## NaIn₅Te₆ [P3̄m1], spin-orbit: if heavy
the Boltzmann equation for a metal (r²SCAN, scaled by Ziman's formula, with PBEsol's spin-orbit correction) results
phonon-limited resistivity at 77 K from the Ziman formula (r2SCAN, including any spin-orbit correction): 10.76 μΩ cm

## PtAuTe₂ [R3m], spin-orbit: if heavy
the Boltzmann equation for a metal (r²SCAN, scaled by Ziman's formula, with PBEsol's spin-orbit correction) results
phonon-limited resistivity at 77 K from the Ziman formula (r2SCAN, including any spin-orbit correction): 3.47 μΩ cm

## Zr10In3Bi3 [P-62m]
the Boltzmann equation for a metal (r²SCAN, scaled by Ziman's formula, with PBEsol's spin-orbit correction) results
phonon-limited resistivity at 77 K from the Ziman formula (r2SCAN, including any spin-orbit correction): 16.40 μΩ cm